Simulation summary

r²SCAN gives tetragonal Co₅B₂P (I4/mcm, tetragonal) a L* of 77, an a* coordinate in CIELAB color space of 1 and a b* value of 6.
r²SCAN+rVV10 predicts that rhombohedral Y₈AsTe₃S₃ (R3̄m, rhombohedral) has a L* of 69, an a* coordinate in CIELAB color space of 3, a b* value of 16 and a C*ab of 16.
r²SCAN predicts that trigonal Ti₉C₂O₄ (P3̄c1, trigonal) has a L* of 76, an a* coordinate in CIELAB color space of 2, a b* value of 0.00 and a C*ab of 2.
r²SCAN predicts that L21 Rh₂HfIn has a L* of 69, an a* coordinate in CIELAB color space of 9, a b* value of -5 and a C*ab of 10.
r²SCAN gives monoclinic Er₄Ni₂InGe₄ (C2/m, monoclinic) a L* of 76, an a* coordinate in CIELAB color space of -1, a b* value of 3 and a C*ab of 3.
r²SCAN gives tetragonal HfRu₂IrB (P4/mmm, tetragonal) a L* of 73, an a* coordinate in CIELAB color space of 2, a b* value of -5 and a C*ab of 6.
r²SCAN predicts that TiPdPtZn (I-4m2) has a L* of 78, an a* coordinate in CIELAB color space of -3, a b* value of 5 and a C*ab of 6.
r²SCAN gives Mg4PdAg2 (R-3m) a L* of 90, an a* coordinate in CIELAB color space of 3, a b* value of 11 and a C*ab of 12.
r²SCAN gives monoclinic Sc₂HfZrP₄ (P2/m, monoclinic) a L* of 65, an a* coordinate in CIELAB color space of -1, a b* value of -7 and a C*ab of 7.
r²SCAN gives orthorhombic Sr₂NiAuIn₄ (Amm2, orthorhombic) a L* of 79, an a* coordinate in CIELAB color space of -2, a b* value of 0.00 and a C*ab of 2.
r²SCAN predicts that CaLaY2In4 (R-3m) has a L* of 83, an a* coordinate in CIELAB color space of -2, a b* value of 0.00 and a C*ab of 2.
r²SCAN predicts that hexagonal Sr₆RhGa₂ (P6̄2m, hexagonal) has a L* of 79, an a* coordinate in CIELAB color space of -1, a b* value of 11 and a C*ab of 11.
r²SCAN gives orthorhombic YScB₄ (Immm, orthorhombic) a L* of 67, an a* coordinate in CIELAB color space of -4, a b* value of -1 and a C*ab of 4.
r²SCAN gives monoclinic ordered RhSn₀.₂₅Si₀.₇₅ (Pm, monoclinic) a L* of 75, an a* coordinate in CIELAB color space of -2, a b* value of 0.00 and a C*ab of 2.
r²SCAN predicts that tetragonal CaMg₂Pt₂ (P4/mbm, tetragonal) has a L* of 80, an a* coordinate in CIELAB color space of 0.00, a b* value of 10 and a C*ab of 10.
r²SCAN gives monoclinic Y₆As₃PSe₂ (C2/m, monoclinic) a L* of 58, an a* coordinate in CIELAB color space of 0.00, a b* value of -8 and a C*ab of 8.
r²SCAN predicts that tetragonal Y₅Pd₂Sn (I4/mcm, tetragonal) has a L* of 76, an a* coordinate in CIELAB color space of 2, a b* value of 11 and a C*ab of 11.
r²SCAN gives La2RhAl3 (P63/mmc) a L* of 80, an a* coordinate in CIELAB color space of -1, a b* value of 0.00 and a C*ab of 1.
r²SCAN gives cubic Co₈N (Fm3̄m, cubic) a L* of 82 and an a* coordinate in CIELAB color space of -3.
r²SCAN gives hexagonal ZnTi₃N₂ (P6₃/mmc, hexagonal) a L* of 79, an a* coordinate in CIELAB color space of 0.00, a b* value of -3 and a C*ab of 3.
r²SCAN gives monoclinic Sc₂AlGe (P2₁/m, monoclinic) a L* of 73, an a* coordinate in CIELAB color space of -3, a b* value of 0.00 and a C*ab of 3.
r²SCAN predicts that Ho5In3 (I4/mcm) has a L* of 76, an a* coordinate in CIELAB color space of -2, a b* value of 6 and a C*ab of 7.
r²SCAN+rVV10 predicts that tetragonal Y₅InTe₄ (I4/m, tetragonal) has a L* of 66, an a* coordinate in CIELAB color space of 0.00, a b* value of 9 and a C*ab of 9.
r²SCAN gives Ta3Mo2Pd (P4/mmm) a L* of 83, an a* coordinate in CIELAB color space of -1, a b* value of 5 and a C*ab of 5.